Computed values

Q: What does HSE06 hybrid DFT give for antisite sulfur on the bismuth sublattice (S<sub>Bi</sub>) in wittichenite (BiCu<sub>3</sub>S<sub>3</sub>) (remark: further charges may be stable)?
A: The trap level E<sub>t</sub> − E<sub>v</sub> (+/-) is 0.20 eV, the trap depth E<sub>c</sub> − E<sub>t</sub> (+/-) is 1.51 eV, the trap level E<sub>t</sub> − E<sub>v</sub> (-/3-) is 1.25 eV and the trap depth E<sub>c</sub> − E<sub>t</sub> (-/3-) is 0.46 eV.

Q: What does HSE06 hybrid DFT give for a vacant selenium site (Va<sub>Se</sub>) in orthorhombic BiSbSe<sub>3</sub> (#62) (4c site (0.21, 0.25, 0.3)) (remark: further charges may be stable)?
A: The trap level E<sub>t</sub> − E<sub>v</sub> (2+/0) is 1.14 eV and the trap depth E<sub>c</sub> − E<sub>t</sub> (2+/0) is 0.19 eV.

Task: estimate the DD-RSH-CAM result for indium incorporated on the cadmium sublattice (In<sub>Cd</sub>) in orthorhombic Cd<sub>2</sub>ZnSe<sub>3</sub> (#44).
Answer: trap level E<sub>t</sub> − E<sub>v</sub> (+/0) 2.21 eV and trap depth E<sub>c</sub> − E<sub>t</sub> (+/0) 0.02 eV

Task: estimate the PBE0 result for a hydrogen–nitrogen defect pair (H<sub>i</sub>–N<sub>B</sub>) in hexagonal BN (remark: some electrons of N_B–H_i(-3) may be the host's own; N_B–H_i(-3) may not be converged).
Answer: trap level E<sub>t</sub> − E<sub>v</sub> (2-/3-) 5.43 eV